When LuNiGa (space group Pnma) is calculated with DFT (r2SCAN), the Lu 5d contribution to N(E_F) in states per eV per Lu atom is 0.54, the Lu 4f contribution to N(E_F) in states per eV per Lu atom is 0.004, the Ni 3d contribution to N(E_F) in states per eV per Ni atom is 0.42, the Ga 4s contribution to N(E_F) in states per eV per Ga atom is 0.034 and the Ga 4p contribution to N(E_F) in states per eV per Ga atom is 0.51. We ran r2SCAN+rVV10 on Ca2HgSb (space group Amm2) and found that its Ca 3d contribution to N(E_F) in states per eV per Ca atom is 0.23, its Hg 5d contribution to N(E_F) in states per eV per Hg atom is 0.007, its Sb 5s contribution to N(E_F) in states per eV per Sb atom is 0.010 and its Sb 5p contribution to N(E_F) in states per eV per Sb atom is 0.039.